Computed values

compound & symmetry & system & functional & remark & result \\
\hline
orthorhombic RaMn₂N₂ & Pnma & - & r2SCAN & - & calculated electronic band gap 0.85 eV \\
rhombohedral TlErSe₂ & R3̄m & T/K = 600 & r2SCAN+rVV10 & - & κ_L ∥ a (within one 100 nm grain) 0.72 W/m·K; κ_L along b in a single 100 nm grain 0.72 W/m·K; phonon thermal conductivity in the c direction inside one 100 nm grain 0.48 W/m·K \\
monoclinic Li₃FeIn₂O₆ & C2/m & - & r2SCAN+U shifted to the HSE06 gap & - & long-wavelength refractive index 1.95; ε_∞ 3.81; 589 nm refractive index 2.00; birefringence in the long-wavelength limit 0.092; double refraction for 589 nm light 0.103; V-number 26 \\
As₀.₂₉Se₀.₇₁ glass & - & - & r2SCAN+rVV10 & a learned potential made the glass; its conductivities tend to be high & minimum thermal conductivity κ_min at 300 K from the Cahill model 0.25 W/m·K; high-temperature k_min from the Cahill model 0.25 W/m·K; longitudinal elastic wave speed 2.10 km s⁻¹; transverse sound velocity 1.12 km s⁻¹ \\
monoclinic Zr₃Ti₆C₂N & C2/m & - & PET-MAD-S 1.6 (machine-learned potential) & - & shear sound speed (polycrystalline) 3.913 km s⁻¹; Debye temperature from elastic constants 518.3 K \\
Ir(111) on rock salt-structured BaO(001) & - & - & r2SCAN+rVV10 & - & film–substrate separation 2.32 Å \\
orthorhombic BaCaCdBi₂ & Cmc2₁ & - & r2SCAN+rVV10 shifted to the HSE06 gap & - & calculated absorption onset energy minus bandgap 0.20 eV; direct absorption onset at α = 10 μm⁻¹ 1.72 eV; direct absorption coefficient at 589 nm 25 per μm; ideal solar cell efficiency η (thickness L = 0.5 μm, direct absorption) 14.0 % \\
rhombohedral ScNiBe₂ & R3̄m & (022̄1) facet, spin polarization neglected & r2SCAN & - & specific surface energy 1.91 J/m² \\